Calculated properties

[r²SCAN + spin-orbit coupling] SrSnSe2 (space group Cm, #8), electrons in the conduction band (remark: The undoped crystal's own electrons and holes change the coefficient by 10 μV/K or more up to 10¹⁸ per cm³ at 600 K and up to 10¹⁹ at 900 K, and the second set's often at heavier doping and lower temperature too. Those values hang on the gap, and on giving electrons and holes the same relaxation time. r2SCAN usually makes a gap too narrow. HSE06 gives these bands a gap of 0.62 eV): Seebeck coefficient S at T = 600 K and doping concentration 1e+18 cm⁻³ = -446 μV K⁻¹, Seebeck coefficient S at T = 600 K and doping concentration 1e+19 cm⁻³ = -270 μV K⁻¹, Seebeck coefficient S at T = 600 K and doping concentration 1e+20 cm⁻³ = -115 μV K⁻¹
[r²SCAN+rVV10 shifted to the HSE06 gap] BaSr2PbCl8 (space group Pmmm, #47): refractive index na at 589 nm = 1.84, index of refraction for b-polarized light (589 nm) = 1.85, refractive index for 589 nm light polarised parallel to the c-axis = 1.84
[DFT-r2SCAN] Ti3Ta4Nb4 (space group C2/m, #12): imaginary dielectric function ε2 (interband only) at 0.5 eV = 139, imaginary dielectric function ε2 (interband only) at 0.75 eV = 76, imaginary dielectric function ε2 (interband only) at 1 eV = 44, imaginary dielectric function ε2 (interband only) at 1.25 eV = 26, imaginary dielectric function ε2 (interband only) at 1.5 eV = 17, imaginary dielectric function ε2 (interband only) at 2 eV = 12
[r²SCAN+U] Ca6Co3FeO12 (space group C2): stiffness matrix element C44 = 66.5 GPa, stiffness matrix element C55 = 108 GPa, stiffness matrix element C66 = 70.0 GPa, stiffness matrix element C15 = 37.0 GPa, stiffness matrix element C25 = -13.0 GPa, stiffness matrix element C35 = 8.3 GPa
[HSE06+BSE] Sr2BiSbO4BrCl (space group Pm, #6), at 2 GPa: binding energy E_bind of the lowest momentum-direct exciton = 0.718 eV, EX (lowest bright state) = 4.060 eV, index of refraction at 589 nm (excitons included) = 2.157
[r²SCAN+rVV10] BaMg5Bi4 (space group P-3m1, #164): net magnetization = 0.00 μB/atom
[DFT-r2SCAN] La5CO4 (space group I4/m, #87): compression modulus = 124 GPa
[DFT (LDA)] TiMnSb (space group Pnma) (remark: doubtful): DOS within ~0.4 eV of EF = 0.731 states/eV per atom, spin polarisation near the Fermi level = -35.19 %, maximum local spin moment = 3.141 μ_B